Computed values

Cr (Im-3m); PBEsol; unit cell volume 22.23 Å³; number of atoms in the cell 2
silver iron sulfide AgFeS2 (Pna21); r²SCAN; unit cell volume (16 atoms) 333.6 Å³; volume per atom 20.85 Å³
ScNi2Si (Fm-3m); r²SCAN; unit cell volume 203.8 Å³; number of formula units Z 4
MnFeBe4 (P-3m1); r²SCAN; unit cell volume 107.3 Å³; number of formula units Z 2
W-Pt compound WPt5 (P4/mmm); PBEsol; unit cell volume 90.43 Å³; number of atoms in the cell 6; volume per atom 15.07 Å³
calcium indium oxide CaIn5O8 (F-43m); r²SCAN; unit cell volume (56 atoms) 798.0 Å³
thallium indium antimonide TlInSb2 (P4/mmm); LDA; unit cell volume (4 atoms) 109.5 Å³; volume per atom 27.37 Å³
calcium titanium chloride CaTiCl6 (R-3m); r²SCAN; unit cell volume (hexagonal axes, 24 atoms) 838.2 Å³
Y2Cu4Al3Ga (Amm2); r²SCAN; unit cell volume 343.7 Å³; number of formula units Z 2
niobium chromium phosphide NbCr2P (Cmcm); r²SCAN; unit cell volume 221.8 Å³; number of atoms in the cell 16
Zr-Ir-Ga compound ZrIr2Ga (P4/mmm); PBEsol; unit cell volume (Z = 1) 62.20 Å³
low-temperature orthorhombic La2NiO4; CHGNet 0.3.0 (machine-learned potential); unit cell volume 389.8 Å³; number of formula units Z 4; volume per atom 13.92 Å³
Ru-Rh-Pt compound Ru3RhPt2 (P3m1); HSE06; unit cell volume (Z = 1) 83.69 Å³; volume per atom 13.95 Å³
InGa3ScAlN6 (R3); r²SCAN; unit cell volume (hexagonal axes) 444.5 Å³; number of formula units Z 3; volume per atom 12.35 Å³
PbRuO4 (P-421m); MACE-MPA-0 (machine-learned potential); unit cell volume (Z = 2) 155.7 Å³
Zr2CN (P4/mmm); PBE; unit cell volume (4 atoms) 50.30 Å³; volume per atom 12.57 Å³
lithium cobalt iridium telluride Li4Co3IrTe8 (R-3m); SevenNet-l3i5 (machine-learned potential); unit cell volume (hexagonal axes, 48 atoms) 1252 Å³
strontium gold uranium sulfide Sr2AuUS5 (Cmc21); r²SCAN; unit cell volume (Z = 4) 872.3 Å³
Nb-Pt-Sn compound NbPt6Sn (P4/mmm); TM; unit cell volume (Z = 1) 126.4 Å³; volume per atom 15.81 Å³
MgAl2SiN4 (Pmn21); r²SCAN; unit cell volume (16 atoms) 168.0 Å³
Nb7Ge (Pm-3); HISS; unit cell volume 140.5 Å³; number of formula units Z 1
orthorhombic Co2P; r²SCAN; unit cell volume (12 atoms) 127.1 Å³
Cs2NaAt3 (P-3m1); PBEsol; unit cell volume (6 atoms) 302.3 Å³
Ge5Si3C2 (Imm2); PET-OMAD-S (machine-learned potential); unit cell volume (20 atoms) 338.4 Å³; volume per atom 16.92 Å³